DFT results

compound; space group; functional; result
Ba2NdMoO6; P-1; r²SCAN+U; "antiferromagnetic ordering temperature in the absence of 4f moments 28 K; magnetic ordering temperature in the mean-field approximation with 4f moments omitted 51 K; Weiss constant θ without 4f-electron moments -53 K; spin wave (SW) bandwidth WSW 27 meV; largest spin-wave velocity 18 km s⁻¹; lowest spin-wave speed c_min 2.4 km s⁻¹"
PrVGe3; P6_3/mmc; DFT-r2SCAN; "antiferromagnetic ordering temperature in the absence of 4f moments 695 K; magnetic ordering temperature in the mean-field approximation with 4f moments omitted 1090 K; spin wave (SW) bandwidth WSW 433 meV; largest spin-wave velocity 130 km s⁻¹"
1212-type TlBa2PrCu2O7; -; DFT-r2SCAN; "antiferromagnetic ordering temperature in the absence of 4f moments 185 K; magnetic ordering temperature in the mean-field approximation with 4f moments omitted 337 K; Weiss constant θ without 4f-electron moments -321 K; spin wave (SW) bandwidth WSW 439 meV; largest spin-wave velocity 130 km s⁻¹; lowest spin-wave speed c_min 9.7 km s⁻¹"